formula & space group & method & electron DOS mass m_de [m0] & N_c at 300 K [per cm³] & energy difference between the first and second conduction bands [eV] & hole effective mass m_h* [m0] & hole DOS mass m_dh [m0] & N_v at 300 K [per cm³] \\
\hline
C17H14O5S & P-1 & r²SCAN+rVV10 & 4.2 & 2.1e+20 & 0.33 & 8.5 & 8.5 & 6.2e+20 \\